DyAgSe2 in I41md by HSE06 with spin-orbit coupling where it matters, averaged at 300 K, over all directions (remark: without spin-orbit coupling) → avg. m$_h$* at the HSE06 level 0.41 mₑ
Cd$_4$Te$_2$SeS in No. 121 by HSE06 with spin-orbit coupling where it matters, averaged at 300 K, over all directions → avg. m$_h$* at the HSE06 level 0.45 mₑ